Q: What does HSE06 hybrid DFT give for Gd3YO4F4 (Cm)?
A: The heat of formation is -3.97 eV/atom.

Task: estimate the r2SCAN+rVV10 result for VSi2N4 (P63/mmc).
Answer: heat of formation -1.22 eV/atom

Q: What does r2SCAN meta-GGA give for MgTcF6 (R-3)?
A: The heat of formation is -2.76 eV/atom.

Task: estimate the r2SCAN+U result for CuNiSnO4 (Imma).
Answer: heat of formation -1.33 eV/atom

Q: What does r2SCAN meta-GGA give for Ag3Au8In (P2/m)?
A: The heat of formation is -0.09 eV/atom.

Q: What does r2SCAN+U give for LaCo3Cr4O12 (Im-3)?
A: The heat of formation is -2.12 eV/atom.

Task: estimate the GGA-PBEsol result for Sr4SSe3 (Cmmm).
Answer: heat of formation -2.11 eV/atom

Q: What does r2SCAN meta-GGA give for Hf2MoB6 (P6/mmm)?
A: The heat of formation is -0.79 eV/atom.

Task: estimate the r2SCAN+rVV10 result for C22H24Eu2O16 (P-1).
Answer: heat of formation -0.79 eV/atom

Q: What does DFT-LDA give for Y4Ni3PdSi2 (Cm) (remark: doubtful: it includes the strain energy of another functional's geometry)?
A: The heat of formation is -0.75 eV/atom.

Task: estimate the GGA-PBEsol result for TiVMo2N2 (Amm2).
Answer: heat of formation -0.84 eV/atom

Q: What does DFT-LDA give for ScAl2N3 (Immm) (remark: doubtful: it includes the strain energy of another functional's geometry)?
A: The heat of formation is -1.98 eV/atom.

Task: estimate the r2SCAN+U result for Sr2FeO3Cl (P4/nmm).
Answer: heat of formation -2.65 eV/atom

Q: What does r2SCAN meta-GGA give for Dy2RhSi3 (P63/mmc)?
A: The heat of formation is -1.01 eV/atom.

Task: estimate the r2SCAN meta-GGA result for Cr5Se8 (C2/m).
Answer: heat of formation -0.79 eV/atom

Task: estimate the r2SCAN meta-GGA result for Sc2ZrO5 (Cmcm).
Answer: heat of formation -3.81 eV/atom